DFT results

Formula & Space group & Case & Theory & Remark & Substitution energy [eV] \\
\hline
MgV2O4 & Imma & Al substituting for Mg, 1 in 4 & optB88-vdW & doubtful: it includes the strain energy of another functional's geometry & 0.30 \\
Ge$_3$Ir$_2$Ti$_3$ & P-62m, hexagonal & germanium-site silicon, 1 of 9 replaced & MS-PBEl & doubtful: it includes the strain energy of another functional's geometry & -0.01 \\
KO$_2$Tl & R-3m, rhombohedral & oxygen-site sulfur, 1 of 26 replaced & r²SCAN & - & 1.68 \\
CGeSi$_6$ & Amm2, orthorhombic & germanium-site bismuth, 1 of 4 replaced & SCAN+rVV10 & doubtful: it includes the strain energy of another functional's geometry & 1.90 \\
Al$_3$Au$_4$La$_2$Si & P-4m2, tetragonal & gold-site palladium (site 1 of 3), 1 of 16 replaced & HSE & - & -0.51 \\
NaScIn2Cl6 & R3, No. 146 & Br-on-Cl substitution (Br_Cl) (next to 1 Na and 1 Sc), sublattice concentration 1/18 & r²SCAN & - & 0.43 \\
Al$_3$Pd$_3$PtSi & R3, rhombohedral & platinum-site gallium, 1 of 4 replaced & GGA-PBEsol & - & 3.03 \\
TiAl3-type InPd$_3$ & I4/mmm, tetragonal & palladium-site rhodium (site 2 of 2), 1 of 24 replaced & GGA-PBEsol & - & 0.78 \\
δ-AuSn & P6$_3$/mmc, hexagonal & gold-site cadmium, 1 of 16 replaced & r²SCAN & - & 0.50 \\
Ga$_4$IrRh$_2$Sr & R-3m, rhombohedral & strontium-site barium, 1 of 4 replaced & MACE-MPA-0 (machine-learned potential) & - & 0.18 \\
Co$_3$N & P6$_3$22, hexagonal & nitrogen-site boron, 1 of 6 replaced & HSE & doubtful: it includes the strain energy of another functional's geometry & -2.11 \\
Al$_3$As$_2$Ga$_3$P$_4$ & P-4m2, tetragonal & gallium-site mercury (next to 4 As), 1 of 12 replaced & WC & doubtful: it includes the strain energy of another functional's geometry & 1.51 \\
Se$_4$TaZr & P-3m1, trigonal & selenium-site bromine (next to 3 Ta), 1 of 16 replaced & vdW-DF3-opt1 & - & -0.61 \\
Al$_3$Cu$_2$ & P-3m1, trigonal & copper-site hafnium, 1 of 12 replaced & r²SCAN & doubtful & 1.98 \\
In7GaAs8 & P2 & Ge substituting for As (site 4 of 4), 1 in 16 & optB88-vdW & - & 1.03 \\
LaRhSn$_5$ & P4/mmm, tetragonal & tin-site gallium (11-fold site), 1 of 20 replaced & r²SCAN+rVV10 & doubtful: the cells may differ in a second way, such as a distortion that only some of them made, so their differences needn't come from the stated change & -0.30 \\
Mo$_2$S$_8$VZr & Pmm2, orthorhombic & sulfur-site chlorine (next to 2 Mo and 1 V), 1 of 16 replaced & PET-MAD-S 1.6 (machine-learned potential) & doubtful: it includes the strain energy of another functional's geometry & -0.17 \\
Hf4NbS10 & C2/m & P substituting for S (site 3 of 5), 1 in 30 & r²SCAN+D3(BJ)-ATM & doubtful: the cells may differ in a second way, such as a distortion that only some of them made, so their differences needn't come from the stated change & 1.66 \\
CoRh$_4$V$_4$ & I4/mmm, tetragonal & rhodium-site gold, 1 of 12 replaced & r²SCAN & - & 1.16 \\
C$_5$Si$_2$Ti$_2$W & R3m, rhombohedral & carbon-site nitrogen (site 3 of 5), 1 of 20 replaced & r²SCAN+SOC & doubtful: it includes the strain energy of another functional's geometry & -2.47 \\
AuNi$_3$Zr$_8$ & C222, orthorhombic & nickel-site platinum (site 1 of 3), 1 of 9 replaced & HSE & doubtful: it includes the strain energy of another functional's geometry & -1.79 \\
HgMg$_3$Se$_4$ & P-43m, cubic & selenium-site sulfur, 1 of 16 replaced & r²SCAN & - & -0.26 \\
MgMoPd6 & P4/mmm & Cu substituting for Pd (next to 4 Mo and 8 Pd), 1 in 24 & BEEF-vdW & doubtful: it includes the strain energy of another functional's geometry & 0.29 \\
LaPd$_4$Zn$_8$ & C2/m, monoclinic & zinc-site nickel (14-fold site), 1 of 16 replaced & GGA-PBEsol & - & 0.34 \\